DFT results

AlOs (Pm-3m) by PBE => B0 237 GPa
Li2CAs2 (I4/mmm) by PET-OMat-S (machine-learned potential) (remark: doubtful: the cell is unstable against strain in DFT) => B0 19 GPa
Nb2ZrHfN4 (I-4m2) by PBEsol => B0 303 GPa
NbTi2B6 (P6/mmm), spin polarisation off by r²SCAN => B0 272 GPa
CsCl-type CdSc by PBEsol => B0 77 GPa
Al (Fm-3m) by r²SCAN => B0 95 GPa; vs experiment: bulk modulus 70 GPa (approximate)
Al2PdLi (Fm-3m) by PBEsol => B0 114 GPa
Zr3YGdN5 (Cm) by r²SCAN => B0 219 GPa
SnGeSi6O16 (C2/m) by rigid-ion Morse (force field) => B0 293 GPa
MgGeO4H2 (Pm) by r²SCAN => B0 140 GPa
Mn3Ti3BP2 (P-62m) by r²SCAN => B0 144 GPa
beta-tin silicon by PBEsol => B0 116 GPa; vs experiment: Si (phase not stated): bulk modulus 99.2 GPa (single crystal, 77.2 K, from single-crystal elastic constants)
Sc2ClF5 (Amm2) by r2SCAN+rVV10 => B0 54 GPa
AlInN2 (P3m1), +1.6% biaxial strain parallel to (0001) by PBEsol => B0 148 GPa
SnGeO4 (I41/a) by PBEsol => B0 190 GPa
VCo17O24 (P-3m1) by r2SCAN+U => B0 214 GPa
Ti2HfC3 (I4/mmm) by PET-OMAD-S (machine-learned potential) => B0 242 GPa
GaInN2 (R-3m), -1% biaxial strain parallel to (0001) by PBEsol => B0 214 GPa
AlSc3O6 (R3) by PBEsol => B0 194 GPa
MoTiCN (R3m) by r²SCAN => B0 309 GPa
C15 LaRh2 (Fd-3m), on the lattice of LaPt2 by PET-MAD-S 1.6 (machine-learned potential) => B0 102 GPa
OsTa2B2 (P4/mbm) by r²SCAN => B0 320 GPa
NbZrC (R3m) by SevenNet-l3i5 (machine-learned potential) => B0 150 GPa
Hf2MoTiN4 (I4/mmm) by PBEsol => B0 300 GPa